Compound; Symmetry; Method; Result
PtCuAl₂; Cmme, orthorhombic; DFT-LDA; "volume of the unit cell (Z = 4) 213.8 Å³; volume per atom 13.36 Å³"
Mg₂ZrTe₄; Cmmm, orthorhombic; r²SCAN+rVV10; volume of the unit cell (14 atoms) 408.0 Å³
InAl₆P₆As; R3m, rhombohedral; GGA-PBEsol; "volume of the unit cell (hexagonal axes) 900.8 Å³; number of formula units Z 3; volume per atom 21.45 Å³"
RaFeAtO6; P312; r²SCAN+U; "volume of the unit cell 149.7 Å³; number of atoms in the cell 9"
YHO₂; Pnma, orthorhombic; GGA-PBE; volume of the unit cell (Z = 4) 195.9 Å³
antifluorite potassium sulfide; -; DFT-LDA; volume of the unit cell (Z = 4) 371.4 Å³
PtS2; P-3m1; rVV10; "volume of the unit cell 57.35 Å³; number of atoms in the cell 3; volume per atom 19.12 Å³"
Cd₄HgS₂Te₃; Cm, monoclinic; Stillinger-Weber (force field); "volume of the unit cell 600.3 Å³; number of formula units Z 2; volume per atom 30.02 Å³"
Zr₂InC MAX phase; -; GGA-PBEsol; volume of the unit cell (Z = 2) 143.5 Å³
WN (tungsten mononitride); P6₃mc, hexagonal; r²SCAN; volume of the unit cell (16 atoms) 162.1 Å³
Sn₆SiC; P3m1, trigonal; r²SCAN+rVV10; "volume of the unit cell 223.4 Å³; number of formula units Z 1"
MnTcO₃; R3c, rhombohedral; r²SCAN+U; "volume of the unit cell (hexagonal axes) 331.8 Å³; number of formula units Z 6"